Calculated properties

formula	space group	method	result
Ba2AlBiO6	Fm-3m	DFT-PBEsol	cell volume 532.9 Å³; number of atoms in the cell 40; volume per atom 13.32 Å³
δ-titanium nitride	-	revPBE	cell volume (Z = 4) 78.12 Å³
TiNb2O6	P321	DFT-r2SCAN	cell volume (Z = 3) 303.2 Å³; volume per atom 11.23 Å³
C10H10Br4	P21/c	r2SCAN+D3(BJ)	cell volume (48 atoms) 596.4 Å³
RbGaSe₂	C2/c, No. 15	DFT-r2SCAN	cell volume 517.1 Å³; number of formula units Z 4
Au₂SbAsTe₂	Cc, No. 9	r2SCAN+rVV10	cell volume 629.8 Å³; number of atoms in the cell 24
KHg₂TiF₆	P1̄, No. 2	r2SCAN+U	cell volume 391.4 Å³; number of formula units Z 2
K2InH5	P4/mmm	DFT-r2SCAN	cell volume (Z = 1) 141.7 Å³
CaTaNb₂O₆	Amm2, No. 38	SevenNet-l3i5 (machine-learned potential)	cell volume (Z = 2) 257.3 Å³
Sn2P2Se6	P21/c	DFT-r2SCAN	cell volume 540.0 Å³; number of formula units Z 2
ZrIr₃	P6₃/mmc, No. 194	DFT-r2SCAN	cell volume (Z = 2) 124.7 Å³
Mn2Fe5	P-1	DFT-r2SCAN	cell volume 173.3 Å³; number of atoms in the cell 14
Ra₄Bi₃	I4̄3d, No. 220	r2SCAN+rVV10	cell volume (28 atoms) 1293 Å³
Ca₃PAs	Pmm2, No. 25	r2SCAN+D3(BJ)	cell volume (Z = 1) 159.0 Å³
La₂ZnNiS₆	Pc, No. 7	r2SCAN+rVV10	cell volume (160 atoms) 3355 Å³; volume per atom 20.97 Å³
ordered Sn₀.₈₇₅Si₀.₁₂₅	Cm, No. 8	DFT-r2SCAN	cell volume (16 atoms) 530.3 Å³
CaHgAsCl	R-3m	DFT (LDA)	cell volume (hexagonal axes, 24 atoms) 547.5 Å³; volume per atom 22.81 Å³
cubic sodium tungstate	-	RPBE	cell volume 836.6 Å³; number of atoms in the cell 56
tungsten triselenide (WSe₃)	P2₁2₁2₁, No. 19	r2SCAN+rVV10	cell volume (64 atoms) 1524 Å³; volume per atom 23.82 Å³
GaInPSb	Pmm2, No. 25	DFT-PBE	cell volume 112.4 Å³; number of formula units Z 1; volume per atom 28.11 Å³
KNbSe₂	P6₃/mmc, No. 194	BEEF-vdW	cell volume 189.2 Å³; number of formula units Z 2
Ti₆Al₃C₂N	Cm, No. 8	DFT-r2SCAN	cell volume (24 atoms) 326.1 Å³
Cs₄AuCl₃	Pm3̄m, No. 221	DFT-r2SCAN	cell volume 352.7 Å³; number of formula units Z 1
B₄CO₄	I4̄, No. 82	DFT-r2SCAN	cell volume 119.9 Å³; number of atoms in the cell 18
hexagonal cadmium sulfide	-	MS2	cell volume 101.0 Å³; number of formula units Z 2; volume per atom 25.25 Å³
NaNb(AsO4)2	C2/m	r2SCAN+rVV10	cell volume 319.7 Å³; number of formula units Z 2
Ti₁₀O₉	C2/m, No. 12	DFT-r2SCAN	cell volume (38 atoms) 400.1 Å³
ordered InSe₀.₅S₀.₅	Cm, No. 8	PBEsol+D3(BJ)	cell volume 635.6 Å³; number of atoms in the cell 24
Lu₂RuNi₃	R3̄m, No. 166	DFT-HSE06	cell volume (hexagonal axes) 272.6 Å³; number of atoms in the cell 18; volume per atom 15.15 Å³
SnZr3S8	C2/m	rVV10	cell volume (Z = 2) 559.1 Å³
Cu2ZnPbSe4	I-4	DFT-PBEsol	cell volume (Z = 2) 374.2 Å³
Rb₂InGaAs₂O	Cm, No. 8	MACE-MPA-0+D3(BJ) (machine-learned potential)	cell volume 354.1 Å³; number of formula units Z 2